DFT-r2SCAN run on Ca4Cu5Sn3 (Cm, monoclinic) finished: electron occupation of the 3d subshell per copper atom = 9.8, centre of gravity of the occupied Cu 3d states with respect to the Fermi energy = -2.98 eV, electron occupation of the 5s subshell per tin atom = 1.6, centre of gravity of the occupied Sn 5s states with respect to the Fermi energy = -7.64 eV, electron occupation of the 5p subshell per tin atom = 3.8, centre of gravity of the occupied Sn 5p states with respect to the Fermi energy = -2.54 eV